Simulation summary

rev-vdW-DF2 gives CVMo in P-3m1 (4 + 4 superlattice) a mean density of states in a window of roughly ±0.4 eV centred on E_F of 0.574 states/eV per atom.
LAK gives layered lithium titanium disulfide in P-3m1, No. 164 a mean density of states in a window of roughly ±0.4 eV centred on E_F of 0.462 states/eV per atom.
WC gives the neutral Ge vacancy in GeMn3Ta2 in R-3m, No. 166 (supercell of 24 atoms) a mean density of states in a window of roughly ±0.4 eV centred on E_F of 1.114 states/eV per atom, a spin polarisation near the Fermi level of 35.61 %, a total spin magnetic moment of the cell of 12.09 μ_B and a largest on-site spin moment of 1.322 μ_B.
GGA-PBEsol predicts that ScHfZnIn in P4mm has a mean density of states in a window of roughly ±0.4 eV centred on E_F of 0.748 states/eV per atom.
r2SCAN+D3(BJ) predicts that S5Se3Sn2TaTi in Pm, No. 6 has a mean density of states in a window of roughly ±0.4 eV centred on E_F of 0.233 states/eV per atom.
r²SCAN predicts that Cr7Se8 in C2/m, No. 12 has a mean density of states in a window of roughly ±0.4 eV centred on E_F of 0.475 states/eV per atom, a spin polarisation near the Fermi level of 9.38 % and a largest on-site spin moment of 3.510 μ_B.
HSEsol predicts that TiMo2Ni9 in Fmmm has a mean density of states in a window of roughly ±0.4 eV centred on E_F of 0.403 states/eV per atom.
optB88-vdW predicts that ditantalum silicide (Ta2Si) in I4/mcm, No. 140 has a mean density of states in a window of roughly ±0.4 eV centred on E_F of 0.596 states/eV per atom.